Calculated properties

crystal & symmetry & method & result \\
\hline
CsRbK$_{2}$Cd$_{4}$As$_{4}$ & C2/m & DFT-PBEsol & volume of the unit cell 745.2 Å³; number of formula units Z 2 \\
V3SnN & Pm-3m & GAM & cell volume (5 atoms) 65.13 Å³ \\
WMoO$_{4}$ & P$\bar{6}$m2 & r2SCAN+U & conventional cell volume 71.58 Å³; number of atoms in the cell 6; volume per atom 11.93 Å³ \\
Al3BAs2P2 & Cm & DFT (r2SCAN) & volume of the conventional unit cell (Z = 2) 309.0 Å³ \\
neodymium tantalate & C2/c & r2SCAN+rVV10 & cell volume V 315.4 Å³; number of formula units Z 4; volume per atom 13.14 Å³ \\
Cu2Cd2N & P4/mmm & PET-MAD-S 1.6 (machine-learned potential) & unit cell volume (5 atoms) 75.64 Å³ \\
Sn$_{2}$GeSi$_{5}$ & Cmm2 & r2SCAN+SOC & conventional cell volume 379.7 Å³; number of atoms in the cell 16 \\
NaInHfF$_{6}$ & P312 & PET-OMat-S (machine-learned potential) & volume of the conventional unit cell 174.2 Å³; number of formula units Z 1 \\